DFT results

LiInSnSe4 [I-4, No. 82] by r2SCAN+rVV10 => Bader volume averaged over Li sites 3.8 Å³, Bader volume averaged over In sites 20.9 Å³, Bader volume averaged over Sn sites 21.3 Å³, Bader volume averaged over Se sites 37.2 Å³
Cs2PaUS6 [Fm-3m] by r2SCAN+rVV10 => Bader volume averaged over Cs sites 34.8 Å³, Bader volume averaged over Pa sites 18.7 Å³, Bader volume averaged over U sites 18.4 Å³, Bader volume averaged over S sites 30.3 Å³
Cs2KCa2Cl7 [I4/mmm, No. 139] by r2SCAN+rVV10 => Bader volume averaged over Cs sites 39.4 Å³, Bader volume averaged over K sites 25.5 Å³, Bader volume averaged over Ca sites 12.4 Å³, Bader volume averaged over Cl sites 35.8 Å³
SrLa2C [P-3m1, No. 164] by r2SCAN => Bader volume averaged over Sr sites 50.5 Å³, Bader volume averaged over La sites 32.5 Å³, Bader volume averaged over C sites 20.1 Å³
Ni7P4 [P-6m2, No. 187] by r2SCAN => Bader volume averaged over Ni sites 10.1 Å³, Bader volume averaged over P sites 13.5 Å³
Ca5SiO4(AsO4)2 [P212121] by r2SCAN => Bader volume averaged over Ca sites 12.1 Å³, Bader volume averaged over Si sites 2.8 Å³, Bader volume averaged over As sites 7.7 Å³, Bader volume averaged over O sites 16.2 Å³
YAu2Ga3 [C2/m, No. 12] by r2SCAN => Bader volume averaged over Y sites 15.6 Å³, Bader volume averaged over Au sites 25.0 Å³, Bader volume averaged over Ga sites 16.4 Å³
C30H32N6O2 [P-1, No. 2] by r2SCAN+rVV10 => Bader volume averaged over C sites 9.9 Å³, Bader volume averaged over H sites 6.8 Å³, Bader volume averaged over O sites 13.0 Å³, Bader volume averaged over N sites 12.7 Å³